{"formula": "SrMnP2O8", "sg": "C2/m", "xc": "r²SCAN+U", "magnetization M [μB/atom]": 0.00}
{"formula": "ZnPtMn2", "sg": "F-43m", "xc": "r2SCAN meta-GGA", "number of electrons in occupied 3d states per Mn atom": 5.6, "occupied Mn 3d band center relative to the Fermi level [eV]": -3.41, "number of electrons in occupied 5d states per Pt atom": 9.2, "occupied Pt 5d band center relative to the Fermi level [eV]": -3.74, "number of electrons in occupied 3d states per Zn atom": 10, "occupied Zn 3d band center relative to the Fermi level [eV]": -7.51}
{"formula": "Co2Pd2Cu3", "sg": "Imm2", "case": "+2% uniaxial strain along [100], other dimensions held", "xc": "HSE06 hybrid DFT", "magnetization M [μB/atom]": 0.72}
{"formula": "CdK2SiTe4", "sg": "I-42m", "xc": "HSE06 hybrid DFT", "computed E_g [eV]": 1.92}
{"formula": "ordered CdSn0.5Ge0.5P2", "sg": "I-4", "case": "V_Sn defect, at the chemical potential limit most favorable to the defect", "xc": "r²SCAN with HSE06 band edges", "remark": "further charges may be stable", "defect formation energy of the -4 charge state for E_F at the valence band edge [eV]": 8.22}
{"formula": "Eu(SCN)2", "sg": "C2/c", "xc": "r2SCAN meta-GGA", "principal component of the electric field gradient at the europium site [×10²¹ V/m²]": 12.3, "η of the EFG at Eu": 0.90, "modulus of the europium nuclear quadrupole coupling e²Qq/h [MHz]": 268, "highest NQR transition frequency for Eu [MHz]": 72.1, "principal component of the electric field gradient at the carbon site [×10²¹ V/m²]": -3.56, "η of the EFG at C": 0.20}
{"formula": "ReCdSr2O6", "sg": "C2/m", "xc": "r2SCAN meta-GGA", "cell volume per atom [Å³/atom]": 13.6}
{"formula": "BiAgCa", "sg": "P63mc", "case": "Sn_Bi defect", "xc": "HSE06 hybrid DFT", "E(0/−1) - E_VBM [eV]": 0.00, "E_CBM - E(0/−1) [eV]": 0.13}
{"formula": "Co3Fe2Mn (010)", "sg": "Cmmm", "case": "8.0 Å thick film", "xc": "DFT-LDA", "magnetization M [μB/atom]": 2.07}
{"formula": "CaSr2BaSb2O", "sg": "I4mm", "xc": "r²SCAN and r²SCAN+rVV10", "remark": "signs depend on the cell's orientation", "ionic Pockels coefficient r33 [pm/V]": 1.98, "ionic Pockels coefficient r13 [pm/V]": -1.72, "ionic Pockels coefficient r51 [pm/V]": -1.54}
{"formula": "SrGeF6", "sg": "R-3m", "xc": "r2SCAN meta-GGA", "convex hull distance ΔE_hull [meV atom⁻¹]": 0.0, "cohesion energy [eV atom⁻¹]": 4.70, "mass density [g/cm3]": 4.59}
{"formula": "FeC4PH12Br4", "sg": "F-43m", "xc": "r²SCAN+rVV10", "principal component of the electric field gradient at the hydrogen site [×10²¹ V/m²]": 2.76, "η of the EFG at H": 0.03, "modulus of the hydrogen nuclear quadrupole coupling e²Qq/h [MHz]": 0.190, "highest NQR transition frequency for H [MHz]": 0.144, "principal component of the electric field gradient at the bromine site [×10²¹ V/m²]": 19.6, "η of the EFG at Br": 0.01}
{"formula": "MgIr2Al2", "sg": "P4/mbm", "xc": "r2SCAN meta-GGA", "modulus of the aluminum nuclear quadrupole coupling e²Qq/h [MHz]": 5.56, "highest NQR transition frequency for Al [MHz]": 1.64}
{"formula": "Ba2Au6AlTl5", "sg": "Pm", "xc": "PET-MAD-S 1.6 (machine-learned potential)", "cell volume per atom [Å³/atom]": 25.7}
{"formula": "ZnNdAsO", "sg": "P4/nmm", "case": "negative charge carriers (e⁻)", "xc": "HSE06 hybrid DFT", "thermopower at 600 K for a doping level of 1e+18 cm⁻³ [uV/K]": -504, "thermopower at 600 K for a doping level of 1e+19 cm⁻³ [uV/K]": -314, "thermopower at 600 K for a doping level of 1e+20 cm⁻³ [uV/K]": -167, "thermopower at 600 K for a doping level of 1e+21 cm⁻³ [uV/K]": -67}
{"formula": "NbTlOI4", "sg": "C2", "xc": "r²SCAN+rVV10 shifted to the HSE06 gap", "computed excess of the optical onset over the energy gap [eV]": 0.29, "direct optical absorption onset E_onset at 10 μm⁻¹ [eV]": 1.76, "α at 589 nm (direct transitions only) [per μm]": 31, "photovoltaic efficiency limit of a 0.5 μm film from direct optical transitions [%]": 23.0}